rhombohedral WMo6 (R-3) by SevenNet-0 (machine-learned potential) => cell volume V (hexagonal axes) 335.2 Å³, number of formula units Z 3
tetragonal PtAl (P4/nmm) by LDA => cell volume V 57.34 Å³, number of formula units Z 2, volume per atom 14.34 Å³
W3Ge2 (C2/m) by r²SCAN => cell volume V (150 atoms) 2314 Å³
tetragonal Cs2(N3)I (I4/mmm) by r2SCAN+rVV10 => cell volume V 352.8 Å³, number of formula units Z 2
orthorhombic WCrNi (Imma) by PBEsol => cell volume V (Z = 4) 147.0 Å³
β-Y2Si2O7 (C2/m) by HSE06 => cell volume V (22 atoms) 286.2 Å³
tetragonal VCo2Zn (P4/mmm) by PET-OMat-S (machine-learned potential) => cell volume V 47.58 Å³, number of atoms in the cell 4, volume per atom 11.90 Å³
cubic PaIn3 (Pm-3m) by r²SCAN => cell volume V 100.2 Å³, number of atoms in the cell 4
SnGeSi (P3m1) by PBEsol => cell volume V (Z = 4) 305.3 Å³
tetragonal ordered Hf0.5Zr0.5SiO4 (I-4m2) by SevenNet-l3i5 (machine-learned potential) => cell volume V (24 atoms) 267.7 Å³
orthorhombic CdH2SCl2 (Cmc21) by r2SCAN+rVV10 => cell volume V 454.6 Å³, number of atoms in the cell 24
hexagonal Li4Zn3 (P6/mmm) by PET-OMAD-S (machine-learned potential) => cell volume V 108.9 Å³, number of formula units Z 1
rhombohedral CaMn4O8 (R-3m) by PBEsol => cell volume V (hexagonal axes) 452.8 Å³, number of atoms in the cell 39
hexagonal Sr3Ga (P63/m) by r²SCAN => cell volume V 321.4 Å³, number of formula units Z 2, volume per atom 40.18 Å³
hexagonal BaAgAs (P63/mmc) by r²SCAN => cell volume V (Z = 2) 166.9 Å³
tetragonal Sn5OSe4 (I4/mmm) by PBEsol => cell volume V 487.6 Å³, number of formula units Z 2, volume per atom 24.38 Å³
W2Co (I4/mcm) by MACE-MPA-0 (machine-learned potential) => cell volume V (12 atoms) 167.9 Å³, volume per atom 14.00 Å³
tetragonal C3Si5 (I-42m) by SevenNet-0 (machine-learned potential) => cell volume V 199.7 Å³, number of atoms in the cell 16
triclinic AgGaGeSeS3 (P1) by PET-OMat-S+D3(BJ) (machine-learned potential) => cell volume V (Z = 1) 159.8 Å³
tetragonal Sn2HfTiO6 (I4mm) by PBEsol => cell volume V 263.9 Å³, number of formula units Z 2, volume per atom 13.20 Å³
HfZnGa2 (P4/mmm) by r²SCAN => cell volume V (4 atoms) 64.50 Å³, volume per atom 16.13 Å³
monoclinic HfZrMo4O16 (C2) by HSE06 => cell volume V 571.5 Å³, number of formula units Z 2
trigonal Tl2Te (P-3m1) by LDA => cell volume V 96.63 Å³, number of formula units Z 1
α-NaFeO2-type SrHfN2 by r²SCAN => cell volume V (hexagonal axes) 171.2 Å³, number of atoms in the cell 12
Sc2TiRh3 (Cmmm) by HSE03 => cell volume V 191.4 Å³, number of atoms in the cell 12, volume per atom 15.95 Å³
GeMg2Se3 (P-3m1) by PBE => cell volume V 130.2 Å³, number of atoms in the cell 6, volume per atom 21.71 Å³
rhombohedral Pb4ZnS5 (R-3m) by PBEsol => cell volume V (hexagonal axes) 705.2 Å³, number of formula units Z 3
monoclinic Bi2FeO5 (P21) by r2SCAN+U+rVV10 => cell volume V (Z = 8) 841.6 Å³
orthorhombic La3InGe (Fmmm) by PET-MAD-S 1.6 (machine-learned potential) => cell volume V (Z = 8) 1185 Å³, volume per atom 29.62 Å³
Cu2ZnSiTe4 (I-4) by r²SCAN => cell volume V 425.1 Å³, number of atoms in the cell 16, volume per atom 26.57 Å³
cubic Ca4Al6O12S (I-43m) by r²SCAN => cell volume V 734.6 Å³, number of formula units Z 2
monoclinic Sc2In3AlN6 (P2/m) by PBEsol => cell volume V 137.9 Å³, number of atoms in the cell 12